MACE-MPA-0 (machine-learned potential) run on LiLa2TaO6 (space group P21/c) finished: cell volume V (20 atoms) = 266.2 Å³, volume per atom = 13.31 Å³
r2SCAN run on InBi (space group Fm-3m) finished: unit cell volume = 245.5 Å³, number of atoms in the cell = 8, volume per atom = 30.68 Å³
r²SCAN+rVV10 run on Hf2SnS6 (space group P-3m1) finished: unit cell volume = 202.6 Å³, number of atoms in the cell = 9, volume per atom = 22.51 Å³
PBEsol run on MoAlN2 (space group P3m1) finished: cell volume (4 atoms) = 44.18 Å³